DFT results

8H-zinc sulphide by derived from HSE06 and from an estimate of the branch point (r2SCAN) => shifted height of the branch point above the valence-band top 1.880 eV